Computed values

SbSe2 [C2/m], interstitial H by r2SCAN+rVV10, against HSE06's band edges => formation energy of interstitial H⁺ at the valence-band top 1.01 eV
Bi2OS2 [P4/nmm, #129], +1.5% isotropic strain within the (110) plane by HSE06+D3 => volume 22 Å³/atom
WRh3Zn2 [P4/mmm, #123] by DFT (r2SCAN) => mean Bader charge (W) 0.87 e, mean Bader charge (Rh) -0.57 e, mean Bader charge (Zn) 0.42 e
GdPdZn2Al [Imm2] by MACE-MPA-0 (machine-learned potential) => volume 19 Å³/atom
Ca5Rh12Ga7 [R-3m, #166] by DFT (r2SCAN) => volume 17 Å³/atom
NiCo2IrSe8 [P2/m, #10] by DFT (r2SCAN) => quadrupole coupling size (Co) 18.0 MHz, highest NQR line (Co) 3.70 MHz
Y3O4Br [Cmcm, #63], Cl-on-O substitution (Cl_O), 4c position, (x, y, z) = (0, 0.57, 0.25), growth chemical potentials minimizing the defect's E_form by r2SCAN with HSE06 band edges (remark: further charges may be stable) => formation energy with Fermi level at valence band top (charge +1) -3.47 eV, formation energy with Fermi level at valence band top (charge 0) 1.40 eV, formation energy with Fermi level at valence band top (charge -1) 6.75 eV
B2 ScAu by revTPSS => lattice constant a 3.367 Å; vs experiment: a = 3.37 Å (CsCl type, 298 K)
TbTiSi [P4/nmm] by DFT (r2SCAN) => wavelength (dip in reflectance) 740 nm, reflectance (dip in reflectance) 43 %
zircon-type hafnium silicate, diffusion of interstitial Ag, charge state +1 by hybrid DFT (HSE06) (remark: this method missed its lab check) => migration barrier (along [0 0 1]) 0.03 eV
ZrNiSiP [P4/nmm] by DFT (r2SCAN) => plasma frequency 3.49 eV, rms Fermi velocity 3.17 ×10⁵ m/s, resistivity times mean free path 17.9 ×10⁻¹⁶ Ω m², lowest plasma frequency 2.08 eV, highest plasma frequency 4.02 eV, resistivity times mean free path along best axis 13.7 ×10⁻¹⁶ Ω m²
Na5AcO4 [C2/m] by DFT (r2SCAN) => energy above hull 63 meV/atom, cohesive energy 3.90 eV/atom, density 4.60 g/cm³, formation energy with spin-orbit coupling -1.869 eV/atom
MgAgAu2 [Pmmn, #59] by DFT (r2SCAN) => volume 17 Å³/atom
orthorhombic YTiO3, evaluated at temperature T = 600 K by r2SCAN+U => median free path (heat carriers) 12 nm, median speed (heat carriers) 3.4 km/s, median lifetime (heat carriers) 3.4 ps
Y4Cu2LiAgC2 [I4/mmm] by DFT (LDA) (remark: doubtful: it includes the strain energy of another functional's geometry) => energy of mixing from Y2CuAgC and Y2CuLiC in the P4/mmm structure -5.892 meV/atom
TmPd2Ge [Pnma, #62] by DFT (r2SCAN) => field gradient Vzz (Pd) -5.25 ×10²¹ V/m², field gradient's asymmetry (Pd) 0.55, quadrupole coupling size (Pd) 83.7 MHz, highest NQR line (Pd) 23.9 MHz, field gradient Vzz (Ge) 5.38 ×10²¹ V/m², field gradient's asymmetry (Ge) 0.53
MnFe7 [Im-3m, #229] by PET-OMat-S (machine-learned potential) => lowest optical phonon at the zone centre (negative if imaginary) 163.3 cm⁻¹
HZO (HfZrO4) [Pc, #7], vacancy–H complex (V_Hf–H_i), alloy in an ordered configuration by hybrid DFT (HSE06) => transition level above valence band (-1/-3) 1.65 eV, transition level below conduction band (-1/-3) 3.93 eV
Ca4V2O9 [P-3c1, #165] by DFT (r2SCAN) => field gradient Vzz (V) 1.29 ×10²¹ V/m², field gradient's asymmetry (V) 0.00, quadrupole coupling size (V) 1.62 MHz, highest NQR line (V) 0.348 MHz
C5H7Br2ClN2O [P2_1/c, #14] by r2SCAN+rVV10 => electrons per atom (filled shells, C 2p) 2.4, band centre from the valence band top (filled shells, C 2p) -5.67 eV, electrons per atom (filled shells, H 1s) 0.5, band centre from the valence band top (filled shells, H 1s) -7.21 eV, electrons per atom (filled shells, O 2p) 5.0, band centre from the valence band top (filled shells, O 2p) -4.32 eV
Heusler TmAu2In [Fm-3m] by DFT (r2SCAN) => elastic constant (C11) 123 GPa, elastic constant (C12) 100 GPa, elastic constant (C44) 40.5 GPa
GaAl2P3 [Imm2, #44], pressurized to 4 GPa by DFT (r2SCAN) => volume 20 Å³/atom
K2MnAuS4 [Fddd] by r2SCAN+rVV10 => nearest neighbours (Mn–S) 2.16 Å, nearest neighbours (Au–S) 2.45 Å, nearest neighbours (K–S) 3.24 Å
BaVO3 [R-3m] by DFT (r2SCAN) => largest atomic moment 0.97 μB, magnetisation 0.18 T, size of the spin polarisation at Fermi level 96 %, lead of parallel spins over the best other order 12 meV per magnetic atom
B2 LaIn by DFT (r2SCAN) => vibrational free energy (50 K) 14 meV/atom, vibrational free energy (100 K) 4 meV/atom, vibrational free energy (200 K) -30 meV/atom, vibrational free energy (298 K) -76 meV/atom, vibrational free energy (600 K) -263 meV/atom, vibrational free energy (1000 K) -571 meV/atom
Ag2MnSnS4 [I-42m, #121] by DFT (r2SCAN) => sizes of spin moments (with spin-orbit coupling, Mn) 4.20 μB
Li2VTeO6 [Pnn2] by DFT (r2SCAN) => volume 10 Å³/atom
Y3Pd20Ge6 [Fm-3m, #225] by DFT (r2SCAN) => reflectance (450 nm) 46 %, reflectance (550 nm) 43 %, reflectance (633 nm) 52 %, reflectance (650 nm) 55 %
Ag2GaBS4 [I-4, #82] by MPB, on r2SCAN+rVV10 with the gap of HSE06 => least pitch of two waveguides at 1550 nm 1564 nm
2H-aluminum nitride, O interstitial defect (O_i) by r2SCAN with HSE06 band edges => zero phonon line (hole capture at charge -2) 2.92 eV, relaxation energy (hole capture at charge -2) 1.26 eV, emission peak if radiative (hole capture at charge -2) 1.66 eV, emission width at 300 K (hole capture at charge -2) 0.69 eV
Ba3SrCa2S6 [C2/m, #12] by r2SCAN and r2SCAN+rVV10 => static dielectric constant 12
Mg16TiAl12 [I-43m] by DFT (r2SCAN) => states at the Fermi level 0.46 per eV per atom